Simulation summary

tetragonal CaVMnP₂ [I4̄m2] | RPA@PBEsol (remark: doubtful: it includes the strain energy of another functional's geometry) | formation enthalpy -0.80 eV/atom
monoclinic Rb₂Zn₂Te₂S [C2/m] | r2SCAN+rVV10 | formation enthalpy -0.98 eV/atom
K2La2SSe3 [P3m1] | HSE06 | formation enthalpy -2.04 eV/atom
rhombohedral Y₂GeCl₂ [R3̄m] | vdW-DF3-opt2 | formation enthalpy -1.82 eV/atom
tetragonal HfRhPtZn [I4̄m2] | SOGGA11 | formation enthalpy -0.92 eV/atom
trigonal Cs₂NaMnI₆ [P3̄m1] | r2SCAN+U+rVV10 | formation enthalpy -1.24 eV/atom
rhombohedral Ba₃Pd₈Pt [R3̄m] | r2SCAN | formation enthalpy -0.55 eV/atom
rhombohedral Mg₄PdCu₂ [R3̄m] | r2SCAN | formation enthalpy -0.22 eV/atom
NdGaGe2O7 [P21/c] | r2SCAN | formation enthalpy -2.37 eV/atom
monoclinic ScAsSe₃ [P2₁/m] | LDA | formation enthalpy -0.92 eV/atom
CaTiVCoCu [Cmcm] | r2SCAN | formation enthalpy -0.01 eV/atom
magnesium aluminium oxide spinel | r2SCAN+D3 | formation enthalpy -3.30 eV/atom; vs observed: formation enthalpy -2299.3 kJ/mol (spinel, 298 K)
Y11Cu4In9 [Cmmm] | r2SCAN | formation enthalpy -0.55 eV/atom
orthorhombic CaYPt₂ [Cmcm] | r2SCAN | formation enthalpy -1.14 eV/atom
orthorhombic Ac₂Te₃S₂ [Cmcm] | r2SCAN | formation enthalpy -1.69 eV/atom
Al2SiO5 [Imm2] | r2SCAN | formation enthalpy -3.18 eV/atom; vs observed: Al2SiO5 (phase not stated): formation enthalpy -2590.3 kJ/mol (298 K)
Hf4FeCu [P4/mmm] | r2SCAN | formation enthalpy -0.07 eV/atom
hexagonal CsScS₂ [P6₃/mmc] | RPA@r2SCAN | formation enthalpy -2.06 eV/atom
monoclinic HfTi₂NbC₄ [P2/m] | r2SCAN | formation enthalpy -0.92 eV/atom
Al4AsSb3 [Pmm2] | r2SCAN | formation enthalpy -0.34 eV/atom
trigonal Ni₉Ge₂Si [P3̄m1] | r2SCAN | formation enthalpy -0.31 eV/atom
orthorhombic CaLaNi₂In₄ [Amm2] | r2SCAN | formation enthalpy -0.48 eV/atom
trigonal ScZr₃C₂Te₂ [P3m1] | r2SCAN | formation enthalpy -1.04 eV/atom
Ca2Au [Cmce] | r2SCAN | formation enthalpy -0.52 eV/atom